r²SCAN predicts that MoP4 (molybdenum tetraphosphide) (C2/c, No. 15) has a unit cell volume of 325.7 Å³ and a number of formula units Z of 4.
PET-MAD-S 1.6 (machine-learned potential) predicts that Li3LaAgAu3 (Cm, No. 8) has a unit cell volume (16 atoms) of 299.5 Å³.
optB88-vdW predicts that GeBiSbSe4 (I-4m2, No. 119) has a unit cell volume of 398.7 Å³, a number of formula units Z of 2 and a volume per atom of 28.48 Å³.
r²SCAN gives WB4 (tungsten tetraboride) (Immm, No. 71) a unit cell volume (10 atoms) of 85.50 Å³.
r²SCAN gives TaPtGe (Pnma, No. 62) a unit cell volume of 191.8 Å³ and a number of atoms in the cell of 12.
AM05+U gives SrIr3B2 (P6/mmm) a unit cell volume of 80.91 Å³ and a number of formula units Z of 1.
SevenNet-l3i5 (machine-learned potential) gives Gd2SeO (R-3m, No. 166) a unit cell volume (hexagonal axes, Z = 3) of 233.8 Å³.
r²SCAN predicts that ordered Si0.5Ge0.5 (C2/c, No. 15) has a unit cell volume of 313.9 Å³ and a number of atoms in the cell of 16.
r2SCAN+rVV10 gives Ni3CoSe8 (C2/m, No. 12) a unit cell volume of 433.9 Å³ and a number of atoms in the cell of 24.
HSE06 gives LiNbO3-type FeScO3 a unit cell volume (hexagonal axes, 30 atoms) of 324.6 Å³ and a volume per atom of 10.82 Å³.
r2SCANh predicts that Bi3Ge6MoO18 (P3, No. 143) has a unit cell volume (Z = 1) of 405.7 Å³.
rev-vdW-DF2 predicts that USi3 (uranium trisilicide) (Pm-3m, No. 221) has a unit cell volume (Z = 1) of 65.16 Å³ and a volume per atom of 16.29 Å³.
r²SCAN predicts that V3N2 (R-3c, No. 167) has a unit cell volume (hexagonal axes, 30 atoms) of 291.3 Å³.
r²SCAN gives Ba2Gd2O5 (P4mm) a unit cell volume (9 atoms) of 170.3 Å³ and a volume per atom of 18.92 Å³.
LDA predicts that Nb5Fe (P4/mmm, No. 123) has a unit cell volume of 96.83 Å³, a number of atoms in the cell of 6 and a volume per atom of 16.14 Å³.
SCAN+rVV10 gives SnB2O3Cl2 (P31m, No. 157) a unit cell volume (Z = 1) of 103.9 Å³ and a volume per atom of 12.98 Å³.
SevenNet-l3i5 (machine-learned potential) gives tetragonal rutile tin dioxide a unit cell volume (Z = 2) of 75.66 Å³ and a volume per atom of 12.61 Å³.
PBE gives Li2TaVO6 (R3, No. 146) a unit cell volume (hexagonal axes) of 309.3 Å³ and a number of atoms in the cell of 30.
HSE06+D3 predicts that CO2 (P42/mnm) (remark: doubtful: two programs disagree under rVV10) has a unit cell volume of 90.62 Å³, a number of atoms in the cell of 6 and a volume per atom of 15.10 Å³.
r2SCAN+D3(BJ) predicts that PtSe2 (platinum diselenide) (R-3m, No. 166) has a unit cell volume (hexagonal axes) of 202.6 Å³, a number of atoms in the cell of 9 and a volume per atom of 22.51 Å³.
HSE06 predicts that LuF3 (lutetium fluoride) (P63/mmc, No. 194) has a unit cell volume (8 atoms) of 89.59 Å³.
PET-OMat-S (machine-learned potential) predicts that W2Ru3PtNi2 (Fmmm, No. 69) has a unit cell volume of 441.2 Å³ and a number of formula units Z of 4.
PBEsol gives Zr2AuGa (Pmmm, No. 47) a unit cell volume of 74.26 Å³ and a number of atoms in the cell of 4.
PBEsol predicts that Heusler Ni2MnSn (Fm-3m, No. 225) has a unit cell volume (Z = 4) of 212.0 Å³ and a volume per atom of 13.25 Å³.
r²SCAN predicts that Pa2PbC (P63/mmc, No. 194) has a unit cell volume of 172.5 Å³, a number of atoms in the cell of 8 and a volume per atom of 21.56 Å³.
EAM (force field) gives Zr2PdAu (P4/mmm) a unit cell volume (Z = 1) of 81.46 Å³.
r²SCAN predicts that SrGa4O7 (Pmn21, No. 31) has a unit cell volume (24 atoms) of 339.1 Å³ and a volume per atom of 14.13 Å³.
HSE06+D3 predicts that antifluorite K2ReBr6 (Fm-3m) has a unit cell volume (36 atoms) of 1067 Å³.
PET-OMat-S (machine-learned potential) predicts that SnSe3 (P4/mmm, No. 123) has a unit cell volume (Z = 1) of 100.8 Å³ and a volume per atom of 25.20 Å³.
PBE+D3(BJ) predicts that Al3PAs2 (P3m1, No. 156) has a unit cell volume of 131.7 Å³ and a number of formula units Z of 1.
PBEsol predicts that Al3InPAsSb2 (Cm, No. 8) has a unit cell volume (16 atoms) of 421.6 Å³.
r²SCAN predicts that TaNi13Pd2Al4 (P4/mmm) has a unit cell volume (20 atoms) of 233.0 Å³.